First-principles data

wurtzite CdS (P63mc), on the r2SCAN+rVV10 structure; LC-ωPBE; calculated band gap Eg 7.07 eV [experiment: band gap 2.42 eV (wurtzite, at Γ)]
tetragonal Sc2Mg2Ir4B (I4/mmm, No. 139); r2SCAN; magnitude of the Mg quadrupole coupling constant 0.468 MHz; frequency of the uppermost Mg NQR line 0.140 MHz; main component Vzz of the EFG tensor at B 2.14 ×10²¹ V/m²; EFG asymmetry (B) 0.00; magnitude of the B quadrupole coupling constant 2.10 MHz; frequency of the uppermost B NQR line 1.05 MHz
monoclinic NH4NaMnP2O7·3H2O (Cc, No. 9); HSE06; calculated minimum direct band gap 5.36 eV
Ca2RuRhGe2 (P-4m2); r2SCAN; mean atomic volume 20.4 Å³ per atom